{"compound": "Pd7Co", "space_group": "I4/mmm", "method": "r²SCAN", "unit cell volume [Å³]": 233.6, "number of atoms in the cell": 16}
{"compound": "GaInAlSe2S", "space_group": "Cm", "method": "PBE+D3(BJ)", "cell volume (Z = 4) [Å³]": 598.7, "volume per atom [Å³]": 24.95}